{"formula": "NiBaTe3", "sg": "Pnma", "xc": "r2SCAN", "unit-cell volume [Å³]": 601.6, "number of atoms in the cell": 20, "volume per atom [Å³]": 30.08}
{"formula": "SnHgAg2", "sg": "F-43m", "xc": "r2SCAN", "cell volume V (16 atoms) [Å³]": 337.4}
{"formula": "Al8In", "sg": "I4/mmm", "xc": "r2SCAN", "cell volume V [Å³]": 306.4, "number of atoms in the cell": 18, "volume per atom [Å³]": 17.02}
{"formula": "Zn2RuMg8", "sg": "C2/m", "xc": "r2SCAN", "cell volume V (22 atoms) [Å³]": 420.4}
{"formula": "Ge2Si", "sg": "P2_1", "xc": "MACE-MPA-0 (machine-learned potential)", "cell volume [Å³]": 248.3, "number of atoms in the cell": 12}
{"formula": "K3RbTa4O12", "sg": "C2", "xc": "SevenNet-l3i5 (machine-learned potential)", "unit cell volume [Å³]": 662.5, "number of formula units Z": 2}
{"formula": "NdBiO2Cl2", "sg": "P4mm", "xc": "HSE06", "cell volume V (Z = 1) [Å³]": 111.7}
{"formula": "SnTeSe", "sg": "P3m1", "xc": "r2SCAN+D3(BJ)", "unit cell volume (Z = 4) [Å³]": 348.7}
{"formula": "ZrNbSr2O6", "sg": "P4/mmm", "xc": "PBEsol", "volume of the conventional unit cell [Å³]": 135.4, "number of formula units Z": 1}
{"formula": "rock salt hafnium nitride", "sg": "Fm-3m", "xc": "optB88-vdW", "cell volume [Å³]": 93.94, "number of atoms in the cell": 8}
{"formula": "W2Co3Si", "sg": "P63/mmc", "xc": "r2SCAN", "unit cell volume [Å³]": 141.8, "number of formula units Z": 2}
{"formula": "Ge3Si", "sg": "P-4m2", "xc": "PET-OMat-S (machine-learned potential)", "cell volume V [Å³]": 91.48, "number of atoms in the cell": 4}